Formula  Symmetry  Functional  Remark  Total spin moment [μB/formula unit]
EuTe  Fm-3m  revPBE  -  7.0
AsCaCo2P  I4mm, no. 107  GGA-PBEsol  -  1.11
Co7Ti  P-6m2, no. 187  r²SCAN  doubtful  9.76
Cr2Hf3In3  P63/mcm, no. 193  GGA-PBE  -  0.00